Calculated properties

amorphous Al0.6Be0.4O1.3 on GaN was studied in dielectric-dependent PBE0 (remark: a learned potential made the glass), where its computed Eg (insulator) equals 7.650 eV.
an a-Ga0.7Zr0.3O1.65 gate dielectric on SiGe was studied in dielectric-dependent PBE0 (remark: a learned potential made the glass; this method failed its lab check), where its computed Eg (insulator) equals 5.301 eV.
amorphous Sc2Zr2O7 on GaN was studied in dielectric-dependent PBE0 (remark: a learned potential made the glass), where its computed Eg (insulator) equals 5.80 eV.
amorphous Si0.8Al0.2O1.9 on monolayer WSe2 was studied in dielectric-dependent PBE0 (remark: a learned potential made the glass; this method failed its lab check), where its computed Eg (insulator) equals 8.977 eV.